crystal & symmetry & functional & result \\
\hline
RbAgLa2Br8 & P2/m, no. 10 & r²SCAN+rVV10 & E_hull 119 meV atom⁻¹; cohesive energy 3.86 eV/atom; theoretical density 4.23 g/cm^3 \\
AgZrGe2O7 & C2, no. 5 & r2SCAN & E_hull 73 meV atom⁻¹; cohesive energy 5.27 eV/atom; theoretical density 5.16 g/cm^3 \\
TlAg2AlSe4 & I-4, no. 82 & r²SCAN+rVV10 & E_hull 33 meV atom⁻¹; cohesive energy 3.36 eV/atom; theoretical density 5.99 g/cm^3; formation energy E_f calculated with spin–orbit coupling (SOC) -0.454 eV/atom \\
CrV4S8 & P63/mmc & r2SCAN & E_hull 44 meV atom⁻¹; cohesive energy 4.64 eV/atom; theoretical density 3.99 g/cm^3 \\
NbPS6 & I41/acd, no. 142 & r²SCAN+rVV10 & E_hull 1 meV atom⁻¹; cohesive energy 4.21 eV/atom; theoretical density 2.50 g/cm^3 \\
Cu2CdSnSeS3 & Cm & r2SCAN & E_hull 17 meV atom⁻¹; cohesive energy 3.44 eV/atom; theoretical density 5.04 g/cm^3; formation energy E_f calculated with spin–orbit coupling (SOC) -0.504 eV/atom \\
RbLiTiO3 & Cmcm, no. 63 & r2SCAN & E_hull 25 meV atom⁻¹; cohesive energy 5.31 eV/atom; theoretical density 3.95 g/cm^3 \\
GeSeF & C2/m, no. 12 & r²SCAN+rVV10 & E_hull 88 meV atom⁻¹; cohesive energy 3.73 eV/atom; theoretical density 4.14 g/cm^3 \\
LiMnHfS4 & Imma, no. 74 & r2SCAN & E_hull 26 meV atom⁻¹; cohesive energy 4.72 eV/atom; theoretical density 4.36 g/cm^3; formation energy E_f calculated with spin–orbit coupling (SOC) -1.433 eV/atom \\
AgBi(CO3)2 & C2/c, no. 15 & r2SCAN & E_hull 34 meV atom⁻¹; cohesive energy 4.96 eV/atom; theoretical density 5.52 g/cm^3; formation energy E_f calculated with spin–orbit coupling (SOC) -1.165 eV/atom \\
K3Sc2PuS6 & C2/m, no. 12 & r2SCAN & E_hull 12 meV atom⁻¹; cohesive energy 4.64 eV/atom; theoretical density 3.64 g/cm^3 \\
NaMg2IO6 & Pnnm, no. 58 & r2SCAN & E_hull 0.0 meV atom⁻¹; cohesive energy 4.02 eV/atom; theoretical density 4.27 g/cm^3; formation energy E_f calculated with spin–orbit coupling (SOC) -1.728 eV/atom \\
RbSrTaSe4 & P21/m, no. 11 & r²SCAN+rVV10 & E_hull 3 meV atom⁻¹; cohesive energy 4.62 eV/atom; theoretical density 4.91 g/cm^3; formation energy E_f calculated with spin–orbit coupling (SOC) -1.485 eV/atom \\
LiPdGeO4 & Imma, no. 74 & r2SCAN & E_hull 43 meV atom⁻¹; cohesive energy 4.44 eV/atom; theoretical density 5.53 g/cm^3 \\
Au2SnS3 & Cmc21, no. 36 & r²SCAN+rVV10 & E_hull 94 meV atom⁻¹; cohesive energy 3.58 eV/atom; theoretical density 6.77 g/cm^3; formation energy E_f calculated with spin–orbit coupling (SOC) -0.178 eV/atom \\
C12H9Cl3N2Sn & P-1, no. 2 & r²SCAN+rVV10 & E_hull 290 meV atom⁻¹; cohesive energy 4.94 eV/atom; theoretical density 1.99 g/cm^3; formation energy E_f calculated with spin–orbit coupling (SOC) -0.102 eV/atom \\
Ba2Cu3O4F2 & I4/mmm, no. 139 & r2SCAN & E_hull 39 meV atom⁻¹; cohesive energy 4.69 eV/atom; theoretical density 5.84 g/cm^3 \\
SrZnOS & Pbca, no. 61 & r2SCAN & E_hull 9 meV atom⁻¹; cohesive energy 4.31 eV/atom; theoretical density 4.28 g/cm^3 \\
Ba3SrIrO6 & R-3c & r2SCAN & E_hull 0.0 meV atom⁻¹; cohesive energy 5.37 eV/atom; theoretical density 7.08 g/cm^3; formation energy E_f calculated with spin–orbit coupling (SOC) -2.466 eV/atom \\
SrHTe & R3m, no. 160 & r²SCAN+rVV10 & E_hull 51 meV atom⁻¹; cohesive energy 3.57 eV/atom; theoretical density 4.72 g/cm^3; formation energy E_f calculated with spin–orbit coupling (SOC) -1.304 eV/atom \\
ordered NaIn0.5Ga0.5O2 & P2/m, no. 10 & r2SCAN & E_hull 42 meV atom⁻¹; cohesive energy 4.27 eV/atom; theoretical density 5.40 g/cm^3 \\
ordered Ba0.25Sr0.75Cu2B2O6 & P222, no. 16 & r2SCAN & E_hull 36 meV atom⁻¹; cohesive energy 5.65 eV/atom; theoretical density 4.12 g/cm^3 \\
CoAlPaO6 & P312, no. 149 & r²SCAN+U & E_hull 61 meV atom⁻¹; theoretical density 7.05 g/cm^3; formation energy E_f calculated with spin–orbit coupling (SOC) -2.774 eV/atom \\
Sc3PdC & Imma & r2SCAN & E_hull 27 meV atom⁻¹; cohesive energy 5.44 eV/atom \\